First-principles data

Within r2SCAN's bands fitted to HSE06's (with spin-orbit coupling), ordered Cd0.5Zn0.5Sb in No. 29 (temperature: 600, bands: hse06, carriers: electrons, doping: 19) is found to have an energy gap Eg of the band structure used, at the HSE06+SOC level of 0.57 eV.